DFT results

[r2SCAN] SnGeSi4 [P2/m]: unit cell volume (Z = 4) = 553.0 Å³
[MACE-MPA-0 (machine-learned potential)] VO2 [Pbca]: unit cell volume (24 atoms) = 259.9 Å³
[r2SCAN+D3(BJ)] Cr2CP2 [R-3m]: unit-cell volume (hexagonal axes, Z = 3) = 161.3 Å³, volume per atom = 10.75 Å³
[LDA] AgCuF3 [Pm-3m]: unit cell volume (5 atoms) = 57.33 Å³
[r2SCAN] InNb6Te8 [P-3]: unit-cell volume = 371.4 Å³, number of formula units Z = 1
[r2SCAN] Mg3Zn2Te5 [I-4m2]: unit cell volume = 633.4 Å³, number of atoms in the cell = 20
[PBEsol] MnIr2Ga4 [R-3m]: cell volume V (hexagonal axes, Z = 3) = 311.8 Å³, volume per atom = 14.85 Å³
[r2SCAN] Nb2TiVO8 [Cmmm]: cell volume = 266.5 Å³, number of formula units Z = 2
[PBE] In4GaSb3P2 [Imm2]: volume of the conventional unit cell = 621.5 Å³, number of formula units Z = 2, volume per atom = 31.08 Å³
[PET-OMat-S (machine-learned potential)] ZrRuMnAl [F-43m]: unit cell volume (Z = 4) = 243.5 Å³, volume per atom = 15.22 Å³
[EAM (force field)] L10 PdNi: volume of the unit cell = 26.27 Å³, number of formula units Z = 1
[r2SCAN] CaIrAl4Si2 [P4/mmm]: volume of the conventional unit cell = 143.6 Å³, number of atoms in the cell = 8
[r2SCAN+rVV10] BaAu2SnS4 [I222]: cell volume = 415.2 Å³, number of atoms in the cell = 16, volume per atom = 25.95 Å³
[LDA] Ti2N2O [Cmc2_1]: volume of the conventional unit cell (20 atoms) = 317.7 Å³
[PET-OMat-S (machine-learned potential)] WPN [P3m1]: volume of the unit cell (Z = 1) = 37.50 Å³
[r2SCAN] Li3AgCl4 [I-42m]: volume of the unit cell = 349.3 Å³, number of atoms in the cell = 16, volume per atom = 21.83 Å³
[CHGNet 0.3.0 (machine-learned potential)] Cu2NiTi3S8 [R-3m]: unit cell volume (hexagonal axes, 42 atoms) = 733.5 Å³, volume per atom = 17.46 Å³
[PBE+D3(BJ)] Cd2I3Cl [R-3m]: cell volume (hexagonal axes) = 1206 Å³, number of formula units Z = 6
[SevenNet-l3i5 (machine-learned potential)] Au2InSb [P4/mmm]: unit cell volume (4 atoms) = 96.13 Å³, volume per atom = 24.03 Å³
[PBE] SrIn2SbP [P63mc]: conventional cell volume (10 atoms) = 310.2 Å³
[LDA] RbCaF3 [Pm-3m]: cell volume V = 82.51 Å³, number of formula units Z = 1
[r2SCAN] TaWMo2P4 [Pmm2]: cell volume V (Z = 2) = 236.3 Å³, volume per atom = 14.77 Å³
[r2SCAN+U] Sr7Cu8CoO16 [P1]: unit-cell volume (Z = 1) = 415.7 Å³
[r2SCAN+rVV10] Cs3AuI2 [P-3m1]: conventional cell volume = 264.5 Å³, number of atoms in the cell = 6